ZnMnSiO₄ (#63) | r2SCAN+U | mean atomic volume 11.0 Å^3/atom
In₅AsP₄ (#82) | ensemble Monte Carlo (on r2SCAN's valleys corrected by HSE06) | drop in electron drift velocity from its peak to its value at twice the peak field 35 % | electron peak velocity v_peak 2.71 10⁷ cm/s | electric field to reach 90% of the maximum electron drift velocity 6.9 kV/cm | MC-simulated electron mobility μ_n along the applied field 6300 cm2/V·s | electron peak-velocity field 9.7 kV/cm | average carrier energy for electrons under a 100 kV/cm applied field 1.174 eV